Computed values

According to MACE-MPA-0 (machine-learned potential), WPtAu in I4mm, No. 107 has a polycrystalline shear modulus in the Voigt-Reuss-Hill approximation of 65.30 GPa, a Hill Young's modulus E_H of 177.4 GPa, a single-crystal elastic constant C11 of 318.1 GPa, a single-crystal elastic constant C12 of 158.5 GPa, a single-crystal elastic constant C13 of 167.8 GPa and a single-crystal elastic constant C33 of 258.4 GPa.